Computed values

compound & method & remark & result \\
\hline
amorphous Si0.9Y0.1O1.95 on GaN & r²SCAN with hybrid band edges & a learned potential made the glass; this method failed a lab check: barrier for electrons & CBM of Si$_{0.9}$Y$_{0.1}$O$_{1.95}$ relative to GaN 3.755 eV \\
Al (100)/Lu$_{2}$O$_{3}$ (110) interface & r²SCAN+rVV10 with HSE06 band edges & this method failed a lab check: a barrier's change between two metals on one substrate & Φ$_{Bn}$ 1.09 eV; Φ$_{Bp}$ 4.63 eV \\
interface between RhTe and 4H-SiC (000$\bar{1}$) & r²SCAN with HSE06 band edges & this method failed its lab check & Φ$_{Bn}$ 1.71 eV; Φ$_{Bp}$ 1.43 eV \\
CuPd (110) on CaMoO$_{4}$ (112) (scheelite structure) & r²SCAN+rVV10 with HSE06 band edges & - & Φ$_{Bn}$ 1.08 eV \\
R-3m B13C2(01-12) on Pnma CaZrO3(001) & r²SCAN+rVV10 with HSE06 band edges & this method failed a lab check: a barrier's change between two metals on one substrate & Φ$_{Bn}$ 1.92 eV; Φ$_{Bp}$ 3.72 eV \\
Mo (110) on ThO$_{2}$ (110) (fluorite structure) & r²SCAN+rVV10 with HSE06 band edges & - & Φ$_{Bn}$ 2.23 eV \\
CuZn (110) on Y$_{2}$Si$_{2}$O$_{7}$ (111) (thortveitite structure) & r²SCAN+rVV10 with HSE06 band edges & - & Φ$_{Bn}$ 2.62 eV \\
Hf (10$\bar{1}$0)/AlN (10$\bar{1}$0) interface & r²SCAN+rVV10 with HSE06 band edges & this method failed a lab check: a barrier's change between two metals on one substrate & Φ$_{Bn}$ 2.65 eV; Φ$_{Bp}$ 3.00 eV \\
YCu2 on AlGaN2(0001) & r²SCAN with HSE06 band edges & this method failed its lab check & Φ$_{Bn}$ 1.40 eV; Φ$_{Bp}$ 2.78 eV \\
Cu (001) on CaO (110) (rock salt structure) & r²SCAN+rVV10 with HSE06 band edges & - & Φ$_{Bn}$ 2.15 eV \\
interface between MgIn and β-Ga$_{2}$O$_{3}$ (100) & r²SCAN with HSE06 band edges & this method failed its lab check & Φ$_{Bn}$ 0.65 eV; Φ$_{Bp}$ 3.54 eV \\
interface between V$_{2}$C and AlN (0001) & r²SCAN with HSE06 band edges & this method failed its lab check & Φ$_{Bn}$ 2.67 eV; Φ$_{Bp}$ 2.94 eV \\
YIr on In2AsP(001) & r²SCAN with HSE06 band edges & this method failed its lab check & Φ$_{Bn}$ -0.43 eV; Φ$_{Bp}$ 1.18 eV \\
Cu(111) on Li2O(111) (antifluorite structure) & r²SCAN+rVV10 with HSE06 band edges & - & Φ$_{Bn}$ 5.10 eV \\
Nb$_{3}$Pt (100)/Y$_{3}$TaO$_{7}$ (010) interface & r²SCAN+rVV10 with HSE06 band edges & this method failed a lab check: a barrier's change between two metals on one substrate & Φ$_{Bn}$ 1.21 eV; Φ$_{Bp}$ 3.85 eV \\
R-3m As(0001) on I41/amd ScVO4(101) & r²SCAN+rVV10 with HSE06 band edges & this method failed a lab check: a barrier's change between two metals on one substrate & Φ$_{Bn}$ 1.59 eV; Φ$_{Bp}$ 2.55 eV \\
Os (0001) on Sb$_{2}$O$_{3}$ (100) (valentinite structure) & r²SCAN+rVV10 with HSE06 band edges & - & Φ$_{Bn}$ 1.26 eV \\
interface between CrB and Ga$_{2}$AsSb (001) & r²SCAN with HSE06 band edges & this method failed its lab check & Φ$_{Bn}$ 0.28 eV; Φ$_{Bp}$ 0.13 eV \\
amorphous Er2Si2O7 on GaN & r²SCAN with hybrid band edges & a learned potential made the glass; this method failed a lab check: barrier for electrons; 4f levels left out & CBM of Er$_{2}$Si$_{2}$O$_{7}$ relative to GaN 2.712 eV \\
Al (111)/CdO (100) interface & r²SCAN+rVV10 with HSE06 band edges & this method failed a lab check: a barrier's change between two metals on one substrate & Φ$_{Bn}$ -1.53 eV; Φ$_{Bp}$ 2.41 eV \\
ThRh$_{3}$ (100)/ScPtSb (100) interface & r²SCAN+rVV10 with HSE06 band edges & this method failed a lab check: a barrier's change between two metals on one substrate & Φ$_{Bn}$ 0.95 eV; Φ$_{Bp}$ -0.18 eV \\
Co$_{2}$FeGa (100)/BaMoO$_{4}$ (001) interface & r²SCAN+rVV10 with HSE06 band edges & this method failed a lab check: a barrier's change between two metals on one substrate & Φ$_{Bn}$ 1.12 eV; Φ$_{Bp}$ 4.40 eV \\
interface between YAg and SiGe (110) & r²SCAN with HSE06 band edges & this method failed its lab check & Φ$_{Bn}$ 0.47 eV; Φ$_{Bp}$ 0.56 eV \\
interface between CrB and β-Ga$_{2}$O$_{3}$ (100) & r²SCAN with HSE06 band edges & this method failed its lab check & Φ$_{Bn}$ 0.12 eV; Φ$_{Bp}$ 4.06 eV \\